DFT results

At the PET-OMat-S (machine-learned potential) level, tetragonal Mg2Hf2Sc (space group I4/mmm) shows a volume of the conventional unit cell of 224.0 Å³ and a number of atoms in the cell of 10.
According to AM05, BaCu2P2 (space group P4/nmm) has a unit cell volume of 174.4 Å³ and a number of formula units Z of 2.
According to HSE03, AgAlTe2 (space group P3m1) has a unit-cell volume of 107.7 Å³ and a number of atoms in the cell of 4.
According to r²SCAN+rVV10, orthorhombic Zn3NiS5 (space group Pmn2_1) has a cell volume V of 648.0 Å³ and a number of formula units Z of 4.